DFT results

- K2NpO2Br4 (C2/m, #12): r2SCAN+rVV10 electron DOS effective mass 29 m₀, effective density of states in the conduction band at 300 K 3.9e+21 cm^-3, ΔE to next CB (same spin) 0.00 eV, m_dh* 27 m₀, N_v at 300 K 3.4e+21 cm^-3, separation of the two highest valence bands in the VBM spin channel 0.47 eV